First-principles data

Q: What does r2SCAN give for CaPtAl11 (C2/m)?
A: The elastic stiffness C46 is -5.9 GPa.

Q: What does r2SCAN give for W2Mo8Cr (C2/m)?
A: The elastic stiffness C44 is 108 GPa, the elastic stiffness C55 is 117 GPa, the elastic stiffness C66 is 109 GPa, the elastic stiffness C15 is -20.6 GPa, the elastic stiffness C25 is 1.0 GPa and the elastic stiffness C35 is 18.9 GPa.

Q: What does r2SCAN give for orthorhombic SrB4S7 (Pmn21)?
A: The elastic stiffness C44 is 46.0 GPa, the elastic stiffness C55 is 56.1 GPa and the elastic stiffness C66 is 54.8 GPa.

Q: What does r2SCAN give for Zr2PdAu3 (P4mm)?
A: The elastic stiffness C11 is 198 GPa, the elastic stiffness C12 is 160 GPa, the elastic stiffness C13 is 117 GPa, the elastic stiffness C33 is 305 GPa, the elastic stiffness C44 is 63.3 GPa and the elastic stiffness C66 is 107 GPa.

Task: estimate the r2SCAN result for triclinic K4ZnW3O12 (P-1).
Answer: elastic stiffness C24 -0.5 GPa, elastic stiffness C25 2.4 GPa, elastic stiffness C26 4.2 GPa, elastic stiffness C34 7.1 GPa, elastic stiffness C35 4.9 GPa and elastic stiffness C36 -1.1 GPa

Task: estimate the r2SCAN result for monoclinic Sc3Ir7Si4 (C2/m).
Answer: elastic stiffness C11 367 GPa, elastic stiffness C12 157 GPa, elastic stiffness C13 173 GPa, elastic stiffness C22 342 GPa, elastic stiffness C23 173 GPa and elastic stiffness C33 315 GPa

Task: estimate the r2SCAN+rVV10 result for FeSb2Se4 (C2/m).
Answer: elastic stiffness C11 59.9 GPa, elastic stiffness C12 30.3 GPa, elastic stiffness C13 17.2 GPa, elastic stiffness C22 88.1 GPa, elastic stiffness C23 17.2 GPa and elastic stiffness C33 31.0 GPa

Q: What does r2SCAN give for monoclinic CoSb2 (P21/c)?
A: The elastic stiffness C11 is 214 GPa, the elastic stiffness C12 is 47.0 GPa, the elastic stiffness C13 is 63.7 GPa, the elastic stiffness C22 is 251 GPa, the elastic stiffness C23 is 42.7 GPa and the elastic stiffness C33 is 203 GPa.

Q: What does r2SCAN+rVV10 give for orthorhombic Sr3SeS2 (Immm)?
A: The elastic stiffness C44 is 25.6 GPa, the elastic stiffness C55 is 51.6 GPa and the elastic stiffness C66 is 25.8 GPa.

Q: What does r2SCAN give for tetragonal magnesium gallium sulfide (MgGa2S4) (I-4)?
A: The elastic stiffness C11 is 63.4 GPa, the elastic stiffness C12 is 28.5 GPa, the elastic stiffness C13 is 37.8 GPa, the elastic stiffness C33 is 62.7 GPa, the elastic stiffness C44 is 37.1 GPa and the elastic stiffness C66 is 30.6 GPa.

Q: What does r2SCAN give for monoclinic Hf2Pd2Zn3 (C2/m)?
A: The elastic stiffness C46 is -0.7 GPa.

Q: What does r2SCAN give for tetragonal Y2Ni4ZnSi3 (P-4m2)?
A: The elastic stiffness C11 is 238 GPa, the elastic stiffness C12 is 56.8 GPa, the elastic stiffness C13 is 124 GPa, the elastic stiffness C33 is 198 GPa, the elastic stiffness C44 is 74.9 GPa and the elastic stiffness C66 is 43.3 GPa.